Calculated properties

r²SCAN run on AuMgCu2 (space group #123) finished: unit-cell volume (4 atoms) = 57.49 Å³
rVV10 run on LiScNiPb (space group F-43m) finished: unit-cell volume = 270.1 Å³, number of atoms in the cell = 16, volume per atom = 16.88 Å³
B3LYP run on gamma-Ni2SiO4 finished: volume of the unit cell (Z = 8) = 534.2 Å³
HSE06 run on Mg2MnRuAl2 (space group #65) (remark: doubtful) finished: conventional cell volume (12 atoms) = 231.9 Å³, volume per atom = 19.33 Å³